DFT results

r²SCAN+rVV10 with HSE06 band edges gives Pnma Ca3SiO (100)/R-3m TlSbTe2 (10-14) an E_v(Ca3SiO) - E_v(TlSbTe2) of 0.61 eV.
r²SCAN+rVV10 predicts that I-42d CdSnAs2 (100)/P-4m2 InGaSb2 (001) [zincblende (100)], coincidence cell 3 (remark: not checked against measurements) has an E_v(CdSnAs2) - E_v(InGaSb2) of -0.46 eV and an E_c(CdSnAs2) - E_c(InGaSb2) of -0.31 eV.
HSE06 predicts that F-43m InAs (100)/F-43m CdSe (100), coincidence cell 3 has an E_v(InAs) - E_v(CdSe) of 0.58 eV.
r²SCAN+rVV10 with HSE06 band edges predicts that Fm-3m HfO2 (111)/P4_2/mnm MgF2 (100) has an E_v(HfO2) - E_v(MgF2) of 3.06 eV and an E_c(HfO2) - E_c(MgF2) of -1.14 eV.
r²SCAN+rVV10 with HSE06 band edges predicts that P6_3mc GaN (0001)A/Fm-3m CeO2 (111) has an E_v(GaN) - E_v(CeO2) of 0.71 eV and an E_c(GaN) - E_c(CeO2) of 0.43 eV.
r²SCAN+rVV10 with HSE06 band edges gives Fm-3m KCl (100)/P6_3/m Ba4Ta2O9 (10-12) an E_v(KCl) - E_v(Ba4Ta2O9) of -1.55 eV and an E_c(KCl) - E_c(Ba4Ta2O9) of -0.559 eV.
r²SCAN+rVV10 with HSE06 band edges gives Cmcm Sr2Ta2O7 (010)/P-4m2 AlGaAs2 (100) [zincblende (110)] an E_v(Sr2Ta2O7) - E_v(AlGaAs2) of -4.00 eV and an E_c(Sr2Ta2O7) - E_c(AlGaAs2) of -1.39 eV.
r²SCAN+rVV10 with HSE06 band edges predicts that P2_1/c XeF3 (010)/Fm-3m PbSe (100) has an E_v(XeF3) - E_v(PbSe) of -1.77 eV.